FeNbTe2 (Pmna) by PBEsol → volume of the unit cell (16 atoms) 356.3 Å³